Calculated properties

Formula  Symmetry  Method  Result  observed
tetragonal Rh$_8$Ir  #139  r²SCAN  N(E$_F$) with SOC 1.09 per eV per atom; cohesive energy including spin-orbit coupling 5.40 eV/atom  -
monoclinic Ca$_3$Pt$_4$Zn$_7$  #12  r²SCAN  N(E$_F$) with SOC 0.39 per eV per atom; cohesive energy including spin-orbit coupling 3.31 eV/atom  -
Ta2VPt3  Pmma  r²SCAN  N(E$_F$) with SOC 0.50 per eV per atom; cohesive energy including spin-orbit coupling 6.54 eV/atom  -
tetragonal Ba$_2$Pt$_5$Si  #107  r²SCAN  N(E$_F$) with SOC 0.35 per eV per atom  -
monoclinic TlAg$_2$SrF$_8$  #10  r²SCAN  N(E$_F$) with SOC 0.31 per eV per atom  -
tetragonal Cu$_2$InGeTe$_4$  #121  r2SCAN+rVV10  N(E$_F$) with SOC 0.49 per eV per atom  -
TaNbAl6  P4/mmm  r²SCAN  N(E$_F$) with SOC 0.12 per eV per atom; cohesive energy including spin-orbit coupling 4.85 eV/atom  -
trigonal Co$_2$Ga$_2$Sn  #164  r²SCAN  N(E$_F$) with SOC 0.56 per eV per atom  -
orthorhombic CaBiCr$_2$O$_6$  #31  r2SCAN+U  N(E$_F$) with SOC 0.16 per eV per atom  -
AlB2-type TaB2  P6/mmm  r²SCAN  N(E$_F$) with SOC 0.31 per eV per atom; cohesive energy including spin-orbit coupling 7.30 eV/atom  cohesive energy 502.9 kcal/mol, or 7.269 eV per atom (derived from formation enthalpy at 298 K)
U4Ru7As6  Im-3m  r²SCAN  N(E$_F$) with SOC 0.59 per eV per atom  -
monoclinic Mg$_2$RhAu$_3$  #6  r²SCAN  N(E$_F$) with SOC 0.44 per eV per atom  -